Calculated properties

DFT (r2SCAN) run on Y2Zr3Rh2 (C2/m) finished: permittivity at 633 nm (ε1) = -2.8, permittivity at 633 nm (ε2) = 22
rev-vdW-DF2 run on Pb3CdSnTe5 (R3m) finished: volume = 33.9 Å³/atom
DFT (r2SCAN) run on MgO (Fm-3m), Sc on Mg's site next to Sc on Mg's site finished: transition level above valence band (+2/+1) = 4.22 eV, transition level above valence band (+1/0) = 5.15 eV
hybrid DFT (HSE06) run on Sr4BiO(PO4)3 (P21/m) finished: electronic permittivity = 2.96, refractive index = 1.72, birefringence = 0.031, reflectance below the gap = 0.070, electronic polarisability = 28.1 Å³ per formula unit
hybrid DFT (HSE06) run on Cd3Pt4Cu (I4/mmm) finished: lowest optical phonon at the zone centre (negative if imaginary) = 72.73 cm⁻¹
r2SCAN with spin–orbit coupling run on Mg3BiSb (P-1) finished: valence spin splitting = 0.00 meV, valence spin splitting coefficient α = 0.00 eV Å, conduction spin splitting = 0.00 meV, conduction spin splitting coefficient α = 0.00 eV Å
DFT (r2SCAN) run on SrMg2CoH8 (P-3m1) finished: electrons per atom (filled shells, Co 3d) = 8.1, band centre from the Fermi level (filled shells, Co 3d) = -3.94 eV, electrons per atom (filled shells, H 1s) = 1.5, band centre from the Fermi level (filled shells, H 1s) = -5.95 eV
DFT (r2SCAN) run on YIrZn11 (C2/m) finished: mean Bader charge (Y) = 1.67 e, mean Bader charge (Ir) = -1.33 e, mean Bader charge (Zn) = -0.03 e